| Compound | Space group | Case | Theory | Remark | Result | experiment |
|---|---|---|---|---|---|---|
| KOsP2O8 | C2/m, no. 12 | - | HSE06 | - | atomic volume 14.5 Å3/atom | - |
| SnBeNa2Se4 | C2, no. 5 | - | r²SCAN+rVV10 | - | calculated density 4.05 g/cm³; cohesive energy (E_coh) 3.47 eV per atom | - |
| BeSi2As2 | I4_1/amd, no. 141 | - | r²SCAN | - | atomic volume 19.2 Å3/atom | - |
| Pd4Os3Re5 | P3m1, no. 156 | no spin | r²SCAN | - | calculated density 18.33 g/cm³; cohesive energy (E_coh) 6.57 eV per atom; Fermi-level density of states 0.83 per eV per atom | - |
| SbTe2 | P-3m1, no. 164 | - | r²SCAN, from the Fermi surface | - | average plasma frequency 7.49 eV | - |
| Fe4MgKAs4 | P4/mmm, no. 123 | double counting: fixed, kelvin: 300 | PBEsol+DMFT at 300 K with a fixed double counting | - | magnetic-ion contribution to the states at the poorer edge of the DMFT gap (0 if there is no gap or a wide band sets it) 0.0 % | - |
| Mo2W2Na3O13 | I4/mmm, no. 139 | - | PBEsol | - | atomic volume 12.7 Å3/atom | - |
| ReCaB3 | P2_1/m, no. 11 | - | r²SCAN | - | magnetic moment per atom 0.00 μ_B/atom | - |
| CrMo3N4 | P-6m2, no. 187 | (11-20) facet, 7.0 Å film | PBE | doubtful | average nearest-neighbor distance 2.042 Å; geometric slab thickness excluding atomic radii 5.656 Å; shortest interatomic distance 1.890 Å | - |
| TiBa3S4F2 | P-1, no. 2 | - | r²SCAN | - | shear modulus of elasticity 12 GPa; modulus of elasticity in tension 32 GPa | - |
| Ba2MnNbO6 | I4/mmm | - | r²SCAN | - | calculated minimum direct band gap 1.10 eV | - |
| HfSmN2Cl | P3m1, no. 156 | - | r²SCAN | 4f moments left out | magnetic moment per atom 0.00 μ_B/atom | - |
| rock salt SrO | Fm-3m, no. 225 | - | GLLB-SC | doubtful | direction-averaged hole mass mh (harmonic mean) 1.230 m₀ | - |
| cristobalite-type BPO4 | I-4 | - | PBE | - | conduction-band effective mass 0.58 m₀ | - |
| BaLi2SiSe4 | Ama2, no. 40 | - | an optimally tuned hybrid (PBE-based, with a spin-orbit correction) | - | offset of the lowest direct gap above the band gap, calculated with the optimally tuned hybrid 0.12 eV | - |
| VCrB4 | Immm | - | r²SCAN | the magnetic order is undecided | largest site-resolved magnetic moment 1.98 μ_B; net magnetization 0.00 T; spin polarization ratio at the Fermi energy (absolute value) 0.0 %; lowest energy among non-FM spin configurations, referenced to FM 0.0 meV per magnetic atom | - |
| vacancy-ordered double perovskite Cs2TeBr6 | Fm-3m | - | r²SCAN+rVV10 | - | calculated density 4.52 g/cm³; decomposition energy ΔEd (compound minus competing phases) -115 meV per atom; cohesive energy (E_coh) 2.69 eV per atom | - |
| ordered Cd0.5Zn0.5Se | P3m1, no. 156 | - | r²SCAN+rVV10 | - | calculated Kane energy at the minimum direct band gap 4.47 eV; calculated energy of the absorption threshold above the fundamental gap 0.17 eV | - |
| Cd4AsSe2Cl | Pm | - | r²SCAN+rVV10 | - | electron DOS mass 0.09 m₀; smallest principal value of the conduction-band effective mass tensor 0.08 m₀; m*e along the heaviest axis 0.14 m₀; energy of the next band above the CBM at the same k-point, relative to the CBM 1.61 eV; density of states effective mass of holes mdh 1.09 m₀; smallest principal effective mass of holes 0.19 m₀ | - |
| PbThF8 | P-1 | - | r²SCAN | - | formation enthalpy -3.24 eV per atom | - |
| LiH | Fm-3m | +1% biaxial strain in the (001) plane | PET-OMAD-S (machine-learned potential) | - | strain-induced change in total energy 0.478 meV per atom; average in-plane stress (tensile positive) 1.016 GPa | - |
| Mg2SrAs2 | P-3m1, no. 164 | - | PET-OMAD-S (machine-learned potential) | - | atomic volume 24.6 Å3/atom | - |
| ordered Si0.5Sn0.5 | P6_3mc, no. 186 | (10-10) facet, 3.7 Å film, hydrogen-capped | HSE06@PBE | - | calculated electronic band gap 2.08 eV | - |
| Ca2Be4Ge3B6 | P4/mmm | - | PBE | - | bulk modulus 99 GPa | - |
| Ga2OsMg | P4_2/mnm, no. 136 | - | PBE | - | ωp,min over all directions 2.30 eV; largest principal plasma frequency 2.31 eV; rms electron velocity at the Fermi level 2.31 10⁵ m/s; resistivity–mean free path product 24.8 10⁻¹⁶ Ω m²; product of bulk resistivity and mean free path along the most favourable axis 22.7 10⁻¹⁶ Ω m²; resistivity times electron mean free path along the axis where the product is largest 26.1 10⁻¹⁶ Ω m² | - |
| Ba2Ge2Se5 | Pnma | - | r²SCAN+rVV10, harmonic | - | highest phonon frequency calculated with r2SCAN 308 cm⁻¹; max. imag. phonon freq. (r2SCAN, listed as negative, 0 if none) 0 cm⁻¹; lowest optical phonon frequency ω_opt(Γ) in r2SCAN (< 0 if imaginary) 34 cm⁻¹; mean vibration frequency of germanium atoms with the r²SCAN meta-GGA 169 cm⁻¹; RMS displacement of Ge along one axis at 0 K (r2SCAN) 0.0465 Å; mean force constant of Ge (r2SCAN) 159 N/m | - |
| ε-V4Ag2O11 | C2/m, no. 12 | - | LAK | - | calculated minimum vertical band gap 1.093 eV | - |
| IrRuB4 | Pmm2, no. 25 | - | r²SCAN | - | magnetic moment per atom 0.00 μ_B/atom | - |
| La2NiOsSi6 | Amm2 | - | PBEsol | - | formation enthalpy -0.73 eV per atom | - |
| PaRbO3 | Pm-3m, no. 221 | - | r²SCAN | - | calculated density 7.19 g/cm³; cohesive energy (E_coh) 6.49 eV per atom | - |
| zinc blende InP | - | -2.25% uniaxial strain along [001] | PBEsol | - | calculated electronic band gap 0.50 eV | unstrained InP (zincblende, F-43m): band gap = 1.34 eV (300 K, direct) |
| AuRbPo | P6_3/mmc, no. 194 | species: Po, start: crystal | r²SCAN | the crystal is unstable | mean energy to give off all its Po as a solid 1.29 eV per atom | - |